With PET-OMat-S (machine-learned potential), we obtain for TiZr2HfO8 (C222, orthorhombic) a unit cell volume of 330.2 Å³, a number of atoms in the cell of 24 and a volume per atom of 13.76 Å³. Calculations on TaVN2 (P4/mmm) with MACE-MPA-0 (machine-learned potential) (remark: not the ground state) yield a unit cell volume of 39.12 Å³ and a number of formula units Z of 1. Calculations on PtBi3In6 (Cm, monoclinic) with HSE06 yield a unit cell volume of 575.2 Å³ and a number of atoms in the cell of 20. With r2SCAN, we obtain for monoclinic VInO4 (C2/m, monoclinic) a unit cell volume of 662.9 Å³ and a number of formula units Z of 8. With r2SCAN, we obtain for Al2Ir2CrTi2Mg (P-4m2, tetragonal) a unit cell volume of 116.2 Å³ and a number of formula units Z of 1. With r2SCAN+rVV10, we obtain for ZrNBr (Pmmn) a unit cell volume (Z = 2) of 129.2 Å³. Calculations on Pb2I3Br (P-3m1, trigonal) with optB88-vdW yield a unit cell volume of 219.4 Å³ and a number of formula units Z of 1. With LDA, we obtain for zinc-blende GaN (F-43m) a unit cell volume of 89.19 Å³ and a number of formula units Z of 4. With r2SCAN, we obtain for CaMgAl (Pmmn) a unit cell volume (6 atoms) of 156.8 Å³. Calculations on Y3SiC (Pm-3m, cubic) with HSE06 yield a unit cell volume (Z = 1) of 109.5 Å³. With r2SCAN, we obtain for BiDy3K4Se8 (R-3m, rhombohedral) a unit cell volume (hexagonal axes) of 1408 Å³ and a number of formula units Z of 3. With r2SCAN, we obtain for GaNi3Pr2 (Imm2, orthorhombic) a unit cell volume of 234.4 Å³ and a number of formula units Z of 2. Calculations on InGa3Ba (I4mm, tetragonal) with MS2 yield a unit cell volume (Z = 2) of 240.6 Å³. Calculations on RuNiLaSi2 (I-4m2, tetragonal) with MACE-MPA-0 (machine-learned potential) yield a unit cell volume (Z = 2) of 171.3 Å³. With r2SCAN, we obtain for Mg8Ag21Be3 (R3m) a unit cell volume (hexagonal axes) of 1617 Å³, a number of formula units Z of 3 and a volume per atom of 16.84 Å³. Calculations on GaAuSrGe2 (I4mm, tetragonal) with r2SCAN yield a unit cell volume (10 atoms) of 215.4 Å³. Calculations on Rh2As2TeSe (P2_1, monoclinic) with BEEF-vdW yield a unit cell volume (12 atoms) of 235.2 Å³. Calculations on C4H6N2Te2Ge (Pmmn, orthorhombic) with rVV10 (remark: doubtful: it relaxed to a cell whose proportions differ from the given one's by over 8%) yield a unit cell volume (Z = 2) of 480.9 Å³. Calculations on RhC2O5 (P3, trigonal) with r2SCAN+rVV10 yield a unit cell volume of 625.9 Å³, a number of formula units Z of 6 and a volume per atom of 13.04 Å³. Calculations on FeMoAl (P-3m1) with EAM (force field) (remark: not the ground state; doubtful: it relaxed to a cell whose proportions differ from the given one's by over 8%) yield a unit cell volume (Z = 2) of 87.52 Å³. Calculations on BeZnGeSiN4 (Pc, monoclinic) with HSE06 yield a unit cell volume (16 atoms) of 156.0 Å³ and a volume per atom of 9.750 Å³. With PET-OMat-S (machine-learned potential), we obtain for CsCl-type AlPd a unit cell volume of 29.11 Å³ and a number of atoms in the cell of 2. Calculations on ZnSeO4 (Cmcm) with PBE yield a unit cell volume of 310.7 Å³, a number of formula units Z of 4 and a volume per atom of 12.94 Å³. With SevenNet-l3i5+D3(BJ) (machine-learned potential), we obtain for ZnSn2O3 (Cmm2, orthorhombic) a unit cell volume of 413.1 Å³ and a number of formula units Z of 4.